We ran r2SCAN meta-GGA on Sc3ZrCu8 in P3m1 and found that its energy above the convex hull is 30 meV per atom, its cohesive energy E_c is 4.28 eV/atom, its Fermi-level density of states is 0.73 per eV per atom, its unenhanced Sommerfeld coefficient γ is 20.5 mJ/(mol K²) and its crystal density is 6.89 g/cm3. When Hf2V3Ge4 in P21/c is calculated with r2SCAN meta-GGA, the energy above the convex hull is 0.0 meV per atom, the cohesive energy E_c is 5.30 eV/atom, the Fermi-level density of states is 0.51 per eV per atom, the unenhanced Sommerfeld coefficient γ is 10.89 mJ/(mol K²), the crystal density is 9.51 g/cm3 and the formation energy per atom including spin-orbit coupling is -0.608 eV/atom. We ran r2SCAN meta-GGA on BaFeNiAs2 in I-4m2 and found that its energy above the convex hull is 0.0 meV per atom, its cohesive energy E_c is 4.14 eV/atom, its Fermi-level density of states is 0.60 per eV per atom, its unenhanced Sommerfeld coefficient γ is 7.10 mJ/(mol K²) and its crystal density is 6.48 g/cm3. When Y2Ag3ZnAl4 in P-4m2 is calculated with r2SCAN meta-GGA, the energy above the convex hull is 52 meV per atom, the cohesive energy E_c is 3.63 eV/atom, the Fermi-level density of states is 0.40 per eV per atom, the unenhanced Sommerfeld coefficient γ is 9.4 mJ/(mol K²) and the crystal density is 5.75 g/cm3. When Pd3Au2In2 in C2/m is calculated with r2SCAN meta-GGA, the energy above the convex hull is 74 meV per atom, the cohesive energy E_c is 3.80 eV/atom, the Fermi-level density of states is 0.36 per eV per atom, the unenhanced Sommerfeld coefficient γ is 6.02 mJ/(mol K²), the crystal density is 13.01 g/cm3 and the formation energy per atom including spin-orbit coupling is -0.378 eV/atom. When ScPtZnAl in F-43m is calculated with r2SCAN meta-GGA, the energy above the convex hull is 91 meV per atom, the cohesive energy E_c is 4.55 eV/atom, the Fermi-level density of states is 0.39 per eV per atom, the unenhanced Sommerfeld coefficient γ is 3.72 mJ/(mol K²), the crystal density is 8.68 g/cm3 and the formation energy per atom including spin-orbit coupling is -0.844 eV/atom. When La6FeAu2 in P21/c is calculated with r2SCAN meta-GGA, the energy above the convex hull is 100 meV per atom, the cohesive energy E_c is 4.22 eV/atom, the Fermi-level density of states is 1.03 per eV per atom, the unenhanced Sommerfeld coefficient γ is 21.87 mJ/(mol K²), the crystal density is 7.58 g/cm3 and the formation energy per atom including spin-orbit coupling is -0.335 eV/atom. We ran r2SCAN meta-GGA on Sr2PtSn3 in Cm and found that its energy above the convex hull is 72 meV per atom, its cohesive energy E_c is 3.91 eV/atom, its Fermi-level density of states is 0.30 per eV per atom, its unenhanced Sommerfeld coefficient γ is 4.26 mJ/(mol K²), its crystal density is 7.32 g/cm3 and its formation energy per atom including spin-orbit coupling is -0.721 eV/atom. When Ca3ScHf2P6 in C2/m is calculated with r2SCAN meta-GGA, the energy above the convex hull is 34 meV per atom, the cohesive energy E_c is 5.04 eV/atom, the Fermi-level density of states is 0.21 per eV per atom, the unenhanced Sommerfeld coefficient γ is 6.0 mJ/(mol K²), the crystal density is 4.64 g/cm3 and the formation energy per atom including spin-orbit coupling is -1.431 eV/atom. We ran r2SCAN meta-GGA on Ni5Al2Ge in I4/mmm and found that its energy above the convex hull is 61 meV per atom, its cohesive energy E_c is 4.69 eV/atom, its Fermi-level density of states is 0.49 per eV per atom, its unenhanced Sommerfeld coefficient γ is 9.20 mJ/(mol K²) and its crystal density is 7.63 g/cm3. When Sc6GaSn2 in P-62m is calculated with r2SCAN meta-GGA, the energy above the convex hull is 0.0 meV per atom, the cohesive energy E_c is 4.36 eV/atom, the Fermi-level density of states is 0.46 per eV per atom, the unenhanced Sommerfeld coefficient γ is 9.81 mJ/(mol K²), the crystal density is 4.62 g/cm3 and the formation energy per atom including spin-orbit coupling is -0.635 eV/atom. When TlCrSnTe4 in Pm is calculated with r2SCAN+rVV10, the energy above the convex hull is 41 meV per atom, the cohesive energy E_c is 3.10 eV/atom, the Fermi-level density of states is 0.23 per eV per atom, the unenhanced Sommerfeld coefficient γ is 3.85 mJ/(mol K²), the crystal density is 6.35 g/cm3 and the formation energy per atom including spin-orbit coupling is -0.281 eV/atom. We ran r2SCAN meta-GGA on Mg4Pd in I41/a and found that its energy above the convex hull is 74 meV per atom, its cohesive energy E_c is 2.46 eV/atom, its Fermi-level density of states is 0.31 per eV per atom, its unenhanced Sommerfeld coefficient γ is 3.60 mJ/(mol K²) and its crystal density is 3.25 g/cm3. When Rh4Zn3Ge in R-3m is calculated with r2SCAN meta-GGA, the energy above the convex hull is 0.0 meV per atom, the cohesive energy E_c is 4.32 eV/atom, the Fermi-level density of states is 0.28 per eV per atom, the unenhanced Sommerfeld coefficient γ is 5.28 mJ/(mol K²) and the crystal density is 10.59 g/cm3. When Ba7AuSb2O2 in I4/mmm is calculated with r2SCAN+rVV10, the energy above the convex hull is 49 meV per atom, the cohesive energy E_c is 4.17 eV/atom, the Fermi-level density of states is 0.10 per eV per atom, the unenhanced Sommerfeld coefficient γ is 2.9 mJ/(mol K²), the crystal density is 5.91 g/cm3 and the formation energy per atom including spin-orbit coupling is -1.615 eV/atom. When Y2PdSn6 in Cmmm is calculated with r2SCAN meta-GGA, the energy above the convex hull is 0.0 meV per atom, the cohesive energy E_c is 4.10 eV/atom, the Fermi-level density of states is 0.31 per eV per atom, the unenhanced Sommerfeld coefficient γ is 6.66 mJ/(mol K²), the crystal density is 7.35 g/cm3 and the formation energy per atom including spin-orbit coupling is -0.551 eV/atom.